Simulation summary

With r2SCAN with spin–orbit coupling, we obtain for RbPdPSe4 (space group I4/mcm) a spin-splitting energy ΔE (VB) of 0.00 meV, a linear spin-splitting coefficient for holes of 0.00 eV Å, a spin-splitting energy ΔE (CB) of 0.00 meV and a linear spin-splitting coefficient of the conduction band of 0.00 eV Å.
With HSE06 with spin–orbit coupling, we obtain for electrons as charge carriers in In2Te2Se (space group I41md) a largest ratio of power factor to scattering time at 300 K of 11 ×10¹⁰ W/(m K² s), a largest ratio of power factor to scattering time at 600 K of 26 ×10¹⁰ W/(m K² s) and a largest ratio of power factor to scattering time at 900 K of 37 ×10¹⁰ W/(m K² s).
With r2SCAN, we obtain for Ca2Ni4RuGe3 (space group P-4m2) a calculated Eg of 0.0 eV.
With HSE06 with spin-orbit coupling, we obtain for Cs3TlPb2(CO3)2AtF3 (space group P-6m2) a HSE06+SOC band gap of 1.87 eV, a valence-band-edge spin splitting calculated with HSE06 of 972 meV, an Eg^dir − Eg (HSE06+SOC) of 0.00 eV and a valence-band-edge valley splitting calculated with HSE06 of 972 meV.
With rev-vdW-DF2, we obtain for BaSn2 (space group P-3m1) (remark: without LO-TO splitting) a maximum zone-center phonon frequency (no LO-TO splitting) of 150 cm-1.
Calculations on HfTi2Pd4As4 (space group Pm) with HSE06 with spin–orbit coupling yield a 300 K thermoelectric power (TEP) without doping of 3 μV K⁻¹, a 600 K thermoelectric power (TEP) without doping of 4 μV K⁻¹ and a 900 K thermoelectric power (TEP) without doping of 10 μV K⁻¹.
With HSE06, we obtain for AgMnSe2 (space group P3m1) a calculated band gap in one spin channel of 2.43 eV.
With B3LYP, we obtain for alpha-MnMoO4 (space group C2/m) a Mn spin magnetic moment ms of 4.18 μB.
Calculations on mobile holes (h⁺) in ZnSiSb2 (space group I-42d) with HSE06 with spin–orbit coupling yield a Seebeck coefficient α for a doping density of 1e+18/cm³ at 900 K of 538 μV K⁻¹, a Seebeck coefficient α for a doping density of 1e+19/cm³ at 900 K of 363 μV K⁻¹, a Seebeck coefficient α for a doping density of 1e+20/cm³ at 900 K of 187 μV K⁻¹ and a Seebeck coefficient α for a doping density of 1e+21/cm³ at 900 K of 79 μV K⁻¹.
With r2SCAN, we obtain for Sr3La(CN2)2F5 (space group Cm) a mean atomic volume of 14 Å^3/atom.
With r2SCAN, we obtain for Hf2ZrN4 (space group Cmcm) an EFG Vzz (Hf) of 6.62 ×10²¹ V/m², an EFG asymmetry (Hf) of 0.26, a magnitude of CQ(Hf) of 539 MHz, a highest NQR transition frequency for Hf of 115 MHz, an EFG Vzz (Zr) of 15.7 ×10²¹ V/m² and an EFG asymmetry (Zr) of 0.77.
With HSE06, we obtain for RbNdHgTe3 (space group Cmcm) (remark: 4f levels left out) a calculated Eg of 1.6 eV.